DFT results

C20H16N4O16Yb2 (P-1) by r2SCAN+rVV10 -> energy of exfoliation 48.5 meV/Å², exfoliation energy 40 meV per atom, single-layer ionization energy (IE) 5.48 eV
Ti2Sr2O5 (Pbam) by r2SCAN+U (remark: metallic, and in good metals electrons carry most of the heat) -> B/G ratio 1.66, longitudinal wave speed c_L 6.65 km s⁻¹, transverse elastic wave velocity v_t 3.84 km s⁻¹, average acoustic velocity 4.26 km s⁻¹, Debye temperature θ_D 536 K, lower limit of lattice thermal conductivity 1.4 W/(m K)
SnAu2Y2 (Immm) by r²SCAN -> lowest q = 0 optical phonon frequency ν_opt (minus sign if imaginary) 28.11 cm-1
TiZr2Mg3N6 (C2/m) by r2SCAN shifted to the HSE06 gap -> computed absorption onset energy minus bandgap 1.12 eV, optical absorption edge at 10 μm⁻¹ (direct transitions only) 3.06 eV, direct optical absorption coefficient α at λ = 589 nm 0.17 per μm, ideal solar cell efficiency for a 0.5 μm thick absorber with direct absorption only 7.6 %